- cubic Sn2Ca6NF [Fm-3m, cubic], temperature: 300, grain: 20: r2SCAN c-axis lattice thermal conductivity at 300 K from the Boltzmann transport equation with r2SCAN 3.48 W/m·K
- AcAs [Fm-3m], temperature: 300: r2SCAN+rVV10 c-axis lattice thermal conductivity at 300 K from the Boltzmann transport equation with r2SCAN 11.44 W/m·K